1. C12H19BiN2O4S in Pc: r2SCAN+rVV10 mh* (6° from c*) 6.1 m₀, effective mass of holes in the b direction 11 m₀, hole effective mass at 6° from the a axis 11 m₀
2. CuFe2S4 in R3m: DFT (r2SCAN) energy above hull (E_hull) 88 meV/atom, cohesive energy 4.02 eV atom⁻¹, volumetric mass density 4.63 g/cm³
3. Zn3Hg2MgTe6 in Pmm2, under 4 GPa pressure: DFT (PBEsol) volume 28.7 Å^3/atom
4. T-gadolinium tantalate: DFT (r2SCAN) energy above hull (E_hull) 16 meV/atom, cohesive energy 7.39 eV atom⁻¹, volumetric mass density 8.72 g/cm³, formation enthalpy with spin-orbit coupling -3.493 eV atom⁻¹
5. PtRu3 in Pm-3m, keeping the Fe3Pt lattice: PBEsol+DMFT largest persistent d-electron local moment in the paramagnet 0.130 μB, maximum short-time (τ = 0) d-shell moment 1.570 μB, quasiparticle mass enhancement factor m*/mb 1.192
6. K4IBr3 in Cmmm: hybrid DFT (HSE06) theoretical band gap Eg 5.10 eV
7. Mo5Ti in P-3m1: DFT (r2SCAN) ρ(300 K) 6.2 micro-ohm cm
8. GaNi14Mo in P4/mmm: DFT (r2SCAN) Vzz at the Mo nucleus -1.47 ×10²¹ V/m², EFG asymmetry parameter η at the Mo site 0.00, Mo quadrupolar coupling magnitude 0.784 MHz, highest zero-field quadrupole resonance frequency of the Mo nuclei 0.235 MHz, Vzz at the Ga nucleus -0.31 ×10²¹ V/m², EFG asymmetry parameter η at the Ga site 0.00
9. Fe6GeSi in P4/mmm: DFT (r2SCAN) imaginary part of the dielectric function at 633 nm 19
10. Pt2IrLa6Br3 in C2/m: r2SCAN+rVV10 La–Ir nearest-neighbor distance 2.82 Å, La–Pt nearest-neighbor distance 2.89 Å, La–Br nearest-neighbor distance 3.35 Å
11. Mg4Se3S in R3m: r2SCAN+rVV10 ratio of bulk modulus to shear modulus 2.96, longitudinal wave speed cL 5.04 km/s, transverse acoustic velocity 2.43 km/s, vm 2.74 km/s, Debye temp. 278 K, κL,min 0.64 W m-1 K-1
12. langasite-type NbAl3Ca3Si2O14: DFT (r2SCAN) C11 163 GPa, C12 73.7 GPa, C13 80.1 GPa, C33 240 GPa, C44 50.4 GPa, C14 -1.7 GPa